Computed values

Cu$_2$P$_7$ (space group #12), electron trapped by its own lattice distortion; r2SCAN meta-GGA (remark: no self-trapped carrier was found); energy gain of the trapped state over the delocalized state 0.00 eV
BiInSe$_3$ (space group #62); r2SCAN+rVV10; m*$_h$,b 0.90 m_0; hole effective mass along a 1.3 m_0; hole effective mass along [001] 1.7 m_0
Pb$_2$Mg$_6$Se$_4$Te$_3$S (space group #42), (001)-plane biaxial strain: -3%; HSE06 hybrid DFT; lattice parameter a 8.491 Å; cell parameter along the b axis 8.612 Å; length of lattice vector c 26.76 Å; mass density 4.381 g/cm3; mean NN distance 2.629 Å; shortest Te nearest-neighbour distance 2.745 Å
Na$_2$GeTeO$_6$ (space group #163); r2SCAN meta-GGA; shortest Ge–O bond length 1.90 Å; shortest Te–O bond length 1.94 Å; shortest Na–O bond length 2.28 Å